Simulation summary

## HgP₂ (R3m, No. 160)
r2SCAN + spin-orbit coupling results
remark: The undoped crystal's own electrons and holes change the coefficient by 10 μV/K or more up to 10¹⁸ per cm³ at 600 K and up to 10¹⁹ at 900 K, and the second set's often at heavier doping and lower temperature too. Those values, of which some even have their sign reversed, hang on the gap, and on giving electrons and holes the same relaxation time. r2SCAN usually makes a gap too narrow. HSE06 gives these bands a gap of 0.66 eV
S_undoped(600 K) with DOS scattering: -522 μV K⁻¹
S_undoped(900 K) with DOS scattering: -334 μV K⁻¹